Calculated properties

LiCdScBr6 [P-31c]
functional: hybrid DFT (HSE06)
calculated electronic band gap: 4.13 eV